BaCuTe₂ (barium copper telluride) [P4/nmm] (+0.5% biaxial strain in the (001) plane) was studied in r²SCAN, where its strain normal to the (001) plane equals -0.317 %.

Within r²SCAN, zinc titanium nitride [I4̄2d] (at 300 K) is found to have a median free path (heat carriers) of 160 nm, a median speed (heat carriers) of 3.6 km/s and a median lifetime (heat carriers) of 40 ps.